Computed values

tetragonal Pt₄Cu₁₅Au (No. 123)
functional: r2SCAN
calculated band gap: 0.00 eV

Sr3SiO5 (I4/mcm)
functional: r²SCAN0
calculated band gap: 6.84 eV

tetragonal Cs₅P₅Se₁₂ (No. 81), at the r2SCAN+rVV10 geometry
functional: G0W0 from r²SCAN, plus r²SCAN's shift by spin-orbit coupling
calculated band gap: 2.85 eV
experimental value: optical gap = 2.17 eV (approximate, absorption edge)

trigonal CsMgUBr₆ (No. 163)
functional: HSE06
calculated band gap: 3.01 eV

trigonal BeCd₃SeTe₃ (No. 156)
functional: r2SCAN
calculated band gap: 1.06 eV

tetragonal BiCmO₂Cl₂ (No. 99)
functional: HSE06
calculated band gap: 3.64 eV

AgSb3 (P4/mmm), on the lattice of AgIn3
functional: HSEsol+SOC
calculated band gap: 0.00 eV

tetragonal (NH₄)₂SiF₆ (ammonium hexafluorosilicate) (No. 87)
functional: rev-vdW-DF2
calculated band gap: 6.80 eV

orthorhombic Cu₃GaTe₄ (No. 31)
functional: r²SCAN+rVV10
calculated band gap: 0.00 eV

Ca2Ni6AlSi (R-3)
functional: r2SCAN
calculated band gap: 0.00 eV

tetragonal Ba₂SrPd₂ (No. 127)
functional: r2SCAN
calculated band gap: 0.00 eV

orthorhombic YAu₂Ga₄ (No. 62)
functional: r2SCAN
calculated band gap: 0.00 eV